formula	symmetry	functional	orientationally averaged ρλ figure of merit [10⁻¹⁶ Ω m²]	ρλ perpendicular to the c-axis [10⁻¹⁶ Ω m²]	ρλ along the c-axis [10⁻¹⁶ Ω m²]	νH	longitudinal sound velocity vl (polycrystalline) [km s⁻¹]	polycrystalline shear wave velocity [km s⁻¹]
ZrAgCuAl	P4mm, No. 99	GGA-PBEsol	10.25	10.79	9.315	0.346	4.917	2.383